crystal; space group; case; method; remark; result
RhPO4; Imma; holes; r²SCAN + SOC; The undoped crystal's own electrons and holes change the coefficient by 10 μV/K or more up to 10¹⁸ per cm³ at 900 K, and the second set's often at heavier doping and lower temperature too. Those values hang on the gap, and on giving electrons and holes the same relaxation time. r2SCAN usually makes a gap too narrow. HSE06 gives these bands a gap of 3.14 eV; "maximum power factor divided by relaxation time at room temperature 6.6 ×10¹⁰ W/(m K² s); maximum power factor divided by relaxation time at 600 K 8.9 ×10¹⁰ W/(m K² s); maximum power factor divided by relaxation time at 900 K 10 ×10¹⁰ W/(m K² s)"
SrCaMg2In4; #166; -; r2SCAN; -; "elastic stiffness C11 74.7 GPa; elastic stiffness C12 17.4 GPa; elastic stiffness C13 28.5 GPa; elastic stiffness C33 31.5 GPa; elastic stiffness C44 26.1 GPa; elastic stiffness C14 -8.6 GPa"
ScInS3; #36; -; HSE06; -; "calculated minimum direct band gap 2.78 eV; calculated band gap with SOC 2.67 eV"
enstatite (MgSiO3); -; [010]–[001] shear strain: +3%; PBEsol; -; "elastic strain energy 2.245 meV per atom; shear stress component 2.291 GPa"